Calculated properties

At the r2SCAN+rVV10 level, rhombohedral NpY3Cs4Se8 (R-3m, #166) shows an energy above the convex hull of 3 meV/atom, a cohesive energy per atom of 4.65 eV per atom, a ρ_calc of 5.33 g/cm^3 and a formation energy per atom including spin-orbit coupling of -1.968 eV per atom.
According to r²SCAN, Pb3SeO6 (R-3) (on the lattice of Ba3SeO6) has a CBM effective mass of 0.48 m0.
At the PBE0 level, monoclinic Ga6P5Sb (Cm, #8) shows a calculated band gap of 1.87 eV.
According to r2SCAN+rVV10 with HSE06 band edges, a film of orthorhombic NaAlF4(010) on rhombohedral MgTiO3(10-14) has a VBM of NaAlF4 relative to MgTiO3 of -2.64 eV and a CBM of NaAlF4 relative to MgTiO3 of 1.38 eV.
According to r2SCAN+rVV10, orthorhombic potassium orthovanadate (Pnma, #62) has a compression modulus of 41 GPa.
Experiment gives unstrained La2O3 (P-3m1) a refractive index of 1.89 (at 2000 nm). According to G0W0+BSE, hexagonal lanthanum oxide (P-3m1, #164) (+2.4% shear strain between [0001] and [11-20]) (remark: doubtful) has a binding energy of the lowest zero-momentum exciton of 0.531 eV and a BSE refractive index at 589 nm of 2.176.
According to r2SCAN+rVV10, monoclinic Se2S (C2, #5) (at 300 K) has a lattice thermal conductivity (κ_l) along [100] of 0.93 W/(m K), a lattice contribution to the b-axis thermal conductivity of 0.74 W/(m K) and a lattice thermal conductivity κ_l in the c direction of 3.9 W/(m K).
At the SOGGA level, tetragonal CuLi2KO2 (I4/mmm, #139) shows a lowest zone-center optical phonon frequency (negative if imaginary) of -48.52 cm-1.
At the r²SCAN level, TaO2(OH) (P1) shows an electron DOS effective mass of 1.6 m0, a 300 K effective density of conduction-band states N_C of 5.1e+19 cm⁻³, a CB1–CB2 separation of 0.10 eV, an effective mass of holes of 3.1 m0, a hole density-of-states effective mass of 3.4 m0 and a 300 K effective density of valence-band states N_V of 1.6e+20 cm⁻³.
At the r2SCAN+rVV10 level, trigonal Ni2KTe3 (P-3m1, #164) shows a calculated lowest direct bandgap including spin-orbit interaction of 0.31 eV.
According to r2SCAN with spin–orbit coupling, orthorhombic RbSbB2O6 (Pmn21, #31) has a r2SCAN band gap with spin-orbit coupling of 3.70 eV.
According to r2SCAN with spin–orbit coupling, monoclinic InHg2AgSe4 (Cm, #8) (remark: The undoped crystal's own electrons and holes change the coefficient by 10 μV/K or more up to 10¹⁹ per cm³ at 300 K, up to 10²⁰ at 600 K and up to 10²⁰ at 900 K, and the second set's often at heavier doping and lower temperature too. Those values, of which some even have their sign reversed, hang on the gap, and on giving electrons and holes the same relaxation time. r2SCAN usually makes a gap too narrow. HSE06 gives these bands a gap of 0.23 eV) has an intrinsic conductivity per unit relaxation time (σ/τ) along the best-conducting principal axis at room temperature of 1.9 ×10¹⁸ per Ω m s, an intrinsic conductivity per unit relaxation time (σ/τ) along the best-conducting principal axis at T = 600 K of 4.1 ×10¹⁸ per Ω m s, an intrinsic conductivity per unit relaxation time (σ/τ) along the best-conducting principal axis at T = 900 K of 6.4 ×10¹⁸ per Ω m s, an undoped σ/τ along the second-best conducting axis at room temperature of 0.73 ×10¹⁸ per Ω m s, an undoped σ/τ along the second-best conducting axis at 600 K of 2.1 ×10¹⁸ per Ω m s and an undoped σ/τ along the second-best conducting axis at 900 K of 3.8 ×10¹⁸ per Ω m s.
At the r2SCAN+rVV10 level, hexagonal indium monosulfide (P63/mmc, #194) shows a compression modulus of 30 GPa.
At the HSE06 level, a Mg dopant on an Al site in triclinic AlGa7O12 (P-1, #2) (remark: further charges may be stable) shows a (0/-) level relative to the valence band maximum of 0.69 eV and a (0/-) level's depth below the conduction band minimum of 3.69 eV.
At the r²SCAN level, monoclinic Ag2Cu4Y3 (C2/m, #12) shows a wavelength of the reflectance dip of 440 nm and a reflectivity at the dip of 40 %.
According to r2SCAN with spin–orbit coupling, Na14Mg2S9 (P-3) has a magnitude of the valence-band spin splitting of 0.00 meV, a k-linear spin-splitting coefficient of the valence band of 0.00 eV Å, a spin splitting of the conduction band of 0.00 meV and a spin-splitting coefficient α_CB of 0.00 eV Å.
At the r²SCAN level, MgZnO2 (Pmc21) (at 600 K) shows a frequency ω at which the normalized cumulative κ_L reaches 50% of 81 cm-1 and a frequency ω at which the normalized cumulative κ_L reaches 90% of 227 cm-1.
At the LAK level, tetragonal CuPt5P (P4/mmm, #123) (+2.4% uniaxial strain along [100]) shows a density of states N(E) averaged over approximately E_F ± 0.2 eV of 0.721 states/eV per atom.
At the r2SCAN+rVV10 level, rhombohedral GeBi2S2Te2 (R3m, #160) shows a lowest zone-center optical phonon frequency (negative if imaginary) of 31.70 cm-1.
At the r2SCAN with HSE06 band edges level, an Ag dopant on a Zn site in zincite (zinc oxide) (in the growth that favours it most) (remark: further charges may be stable) shows a defect formation energy at mid-gap of 2.09 eV.
At the r²SCAN level, Y2In2SeS5 (P1) shows a total (electronic + ionic) dielectric constant of 18.7.
According to PBEsol, orthorhombic Y4KGe5 (Cmcm, #63) has a volume of 23.6 A^3/atom.
At the r2SCAN+U level, LiNpSb2O8 (Cmmm) shows a Np 6d electron count per atom (filled states) of 1.5, a band center ε_6d − E_VBM of occupied Np states of -3.84 eV, a Np 5f electron count per atom (filled states) of 3.6, a band center ε_5f − E_VBM of occupied Np states of -1.26 eV, a Sb 5s electron count per atom (filled states) of 0.7 and a band center ε_5s − E_VBM of occupied Sb states of -8.49 eV.
At the HSE06 level, tetragonal ReK2Cl4F2 (I4/mmm, #139) shows a calculated band gap of 2.81 eV.
At the r²SCAN level, tetragonal SnTiSc (I4/mmm, #139) shows a ρ_calc of 5.38 g/cm^3, a formation energy with respect to competing phases of 17 meV/atom, a cohesive energy per atom of 4.56 eV per atom and a Fermi-level density of states of 0.60 per eV per atom.
At the r²SCAN level, cubic ZnNi2Ta (Fm-3m, #225) shows a density of states at the Fermi level with spin-orbit coupling of 0.77 per eV per atom and an E_coh with spin-orbit coupling of 4.79 eV per atom.
According to r2SCAN+rVV10, Pd2Se3 (Cmcm) has an electron effective mass along c of 0.38 m0, an a-axis electron effective mass of 0.54 m0 and an effective electron mass in the b direction of 1.1 m0.
According to HSE06, trigonal Cd2TeSe (P3m1, #156) has a calculated direct gap E_g^dir of 1.07 eV, a calculated band gap with SOC of 0.78 eV and a calculated lowest direct bandgap including spin-orbit interaction of 0.78 eV.
According to HSE06, hexagonal Zn2BaSi (P63/mmc, #194) has a density of states N(E) averaged over approximately E_F ± 0.2 eV of 0.383 states/eV per atom.
According to r²SCAN, NbV5Mo2 (I4/mmm) has an absorptive part ε_2 of the interband dielectric function averaged from 800 to 2500 nm of 36.
According to r²SCAN, monoclinic CaZn2(OH)6·2H2O (P21/c, #14) has an electron Fröhlich coupling constant of 2.42, an electron-polaron binding energy E_b of 159 meV, a polaron mass for electrons of 0.77 m0 and an averaged LO-phonon energy E_LO of 63 meV.
According to r2SCAN+rVV10, CsNaAg2Te2 (C2/m) has a calculated direct gap E_g^dir of 0.87 eV.